Calculated properties

## orthorhombic Sc<sub>2</sub>TeS<sub>2</sub> [Immm]
r²SCAN results
unit-cell volume: 252.0 Å³
number of atoms in the cell: 10
volume per atom: 25.20 Å³

## tetragonal ordered CoAl<sub>0.75</sub>Ga<sub>0.25</sub>Ge [I4mm]
AM05 results
unit-cell volume (24 atoms): 332.8 Å³
volume per atom: 13.87 Å³

## orthorhombic Ti<sub>5</sub>Mo<sub>3</sub> [Pmm2]
GGA-PBEsol results
unit-cell volume: 126.8 Å³
number of formula units Z: 1

## monoclinic Zr<sub>2</sub>SnS<sub>6</sub> [C2/m]
rVV10 results
unit-cell volume: 423.4 Å³
number of atoms in the cell: 18

## orthorhombic Ni<sub>5</sub>In<sub>2</sub> [Cccm]
GGA-PBEsol results
unit-cell volume: 367.3 Å³
number of formula units Z: 4

## Sn2GeSi [Pm]
GFN1-xTB (tight binding) results
unit-cell volume: 333.8 Å³
number of formula units Z: 3
volume per atom: 27.82 Å³

## monoclinic Li<sub>3</sub>S<sub>2</sub> [P2<sub>1</sub>/c]
r²SCAN results
unit-cell volume: 335.6 Å³
number of formula units Z: 4

## MgHfPd2 [Fm-3m]
BLYP results
unit-cell volume: 288.3 Å³
number of formula units Z: 4

## Mg3Hg4STe6 [R3m]
GGA-PBEsol results
unit-cell volume (hexagonal axes, Z = 3): 1365 Å³

## hexagonal Zr<sub>4</sub>W<sub>3</sub>Mo<sub>3</sub>Re<sub>2</sub> [P-6m2]
r²SCAN results
unit-cell volume: 217.8 Å³
number of formula units Z: 1
volume per atom: 18.15 Å³

## hexagonal YbAgGe [P-62m]
GGA-PBE results
unit-cell volume (Z = 3): 190.3 Å³

## orthorhombic BP [Fmm2]
PBE+D3(BJ) results
unit-cell volume (Z = 4): 127.2 Å³

## cubic CoRhAl<sub>2</sub> [Fm-3m]
r²SCAN results
unit-cell volume (Z = 4): 199.4 Å³
volume per atom: 12.46 Å³

## monoclinic Na<sub>2</sub>Se<sub>5</sub> [C2/m]
GGA-PBEsol results
unit-cell volume: 338.8 Å³
number of formula units Z: 2

## MnGa3 [Fmmm]
HSE results
unit-cell volume (Z = 4): 268.1 Å³

## TlNO2 [Cmc21]
r²SCAN results
unit-cell volume: 282.1 Å³
number of formula units Z: 4

## RhNiMgIn [Pmmm]
optB86b-vdW results
unit-cell volume: 60.56 Å³
number of atoms in the cell: 4

## orthorhombic Yb<sub>2</sub>InN [Cmcm]
r²SCAN results
unit-cell volume: 322.7 Å³
number of atoms in the cell: 16

## monoclinic Zr<sub>2</sub>WCrMo<sub>2</sub> [C2/m]
GGA-PBEsol results
unit-cell volume: 205.4 Å³
number of formula units Z: 2

## monoclinic V<sub>2</sub>O<sub>2</sub>(SO<sub>4</sub>)<sub>3</sub> [C2]
r2SCAN+U+rVV10 results
unit-cell volume: 506.5 Å³
number of formula units Z: 2

## tetragonal Sc<sub>3</sub>CoNi<sub>2</sub> [P4/mmm]
GGA-PBEsol results
unit-cell volume (Z = 1): 90.05 Å³

## orthorhombic BaZnO<sub>2</sub> [Pna2<sub>1</sub>]
PET-OMAD-S (machine-learned potential) results
unit-cell volume (Z = 4): 270.2 Å³
volume per atom: 16.89 Å³

## monoclinic Be<sub>2</sub>LaScO<sub>5</sub> [Cc]
GGA-PBEsol results
unit-cell volume (36 atoms): 393.2 Å³
volume per atom: 10.92 Å³

## monoclinic Rb<sub>4</sub>CdZnSn<sub>2</sub> [C2/m]
DFT-LDA results
unit-cell volume: 582.7 Å³
number of formula units Z: 2